Calculated properties

DFT (PBEsol) gives KIn2F7 [Cmmm] a lowest optical phonon at the zone centre (negative if imaginary) of 49.07 cm⁻¹, a mean electronic relative permittivity of 2.355 and a long-wavelength refractive index (mean over directions) of 1.535.

r2SCAN+U predicts that Ba3NiSn2O9 [P-3m1] has a rms displacement at 298 K (Ba, c) of 0.073 Å, a rms displacement at 298 K (Ba, perpendicular to c) of 0.073 Å, a rms displacement at 298 K (Ni, c) of 0.058 Å, a rms displacement at 298 K (Ni, perpendicular to c) of 0.057 Å, a rms displacement at 298 K (Sn, c) of 0.055 Å and a rms displacement at 298 K (Sn, perpendicular to c) of 0.055 Å.

hybrid DFT (HSE06) gives MgMnCoPt [P-42m] (+2% biaxial strain parallel to (100), zero out-of-plane strain) a calculated band gap of 0.00 eV.

DFT (r2SCAN) predicts that Ti4AlCN2 [P63/mmc] has a superconducting temperature at other mu star (0.10) of 3.2 K and a superconducting temperature at other mu star (0.16) of 0.69 K.